Calculated properties

## BaWO4 (112) with an As2Te3 (001) overlayer
r2SCAN+rVV10 results
work of separation: 0.299 J/m²
shortest distance across: 2.83 Å
interface dipole: -0.194 eV

## SnO2 (100) with a ZrOS (110) overlayer
r2SCAN+rVV10 results
work of separation: 1.51 J/m²
shortest distance across: 2.03 Å
interface dipole: -0.269 eV

## P4/mmm K2PtCl4(111) on Fm-3m MgSe(100)
r2SCAN+rVV10 results
work of separation: 0.255 J/m²
shortest distance across: 2.50 Å
interface dipole: -0.465 eV

## InGaO3 (0001) with a Ru (10-10) overlayer
r2SCAN+rVV10 results
remark: this method failed a lab check: work of separation
work of separation: 1.68 J/m²